crystal & space group & case & functional & energy of filled surface states above the top of the valence band [eV] & isotropic part of the surface stress tensor (positive for tension) [N/m] \\
\hline
cubic ZrV2O7 (100) & Pa-3, No. 205 & outermost layer O, subsurface V & DFT-r2SCAN & 0.44 & 0.4 \\
Tl2PbGeS4 (30-2) & P2_1/c, No. 14 & outermost layer S (out of TlPbGeS3), subsurface a half layer of TlS, Tl0.5Pb0.5Ge0.5S0.5 (out of TlPbGeS3), Tl0.5Pb0.5Ge0.5S2.5 (out of TlPbGeS3), a half layer of TlS, TlS, TlPbGeS2 (out of TlPbGeS3) and TlPbGeS3 & r2SCAN+rVV10 & 0.10 & 0.2 \\
C12H10O2PbS2 (001) & P2_1/c, No. 14 & outermost layer H, subsurface H (out of HO), a half layer of H2C4, O (out of HO), C and C & r2SCAN+rVV10 & 0.15 & 0.1 \\
Ba3Sc2WO9 (10-10) & P-3m1, No. 164 & outermost layer a half layer of O, subsurface BaSc & DFT-r2SCAN & 0.16 & 0.8 \\
LaBiO4 (11-1) & C2/c, No. 15 & outermost layer O, subsurface Bi & DFT-r2SCAN & 0.14 & 1.0 \\